With r2SCAN, we obtain for Ca<sub>4</sub>Zn<sub>3</sub>Ge [#166] a L* of 80, a color coordinate a* of 0.00, a CIE b* of 2 and a chroma (C*<sub>ab</sub>) of 2.
With r2SCAN, we obtain for ZrTa<sub>5</sub>C<sub>6</sub> [#12] a L* of 75, a color coordinate a* of 9, a CIE b* of 26 and a chroma (C*<sub>ab</sub>) of 28.